Compound; Space group; Theory; Result
half-Heusler MgPtSb; -; DFT (PBEsol); "cell volume V 247.2 Å³; number of formula units Z 4; volume per atom 20.60 Å³"
BeO; No. 216; SCAN+rVV10; "cell volume V 54.37 Å³; number of atoms in the cell 8"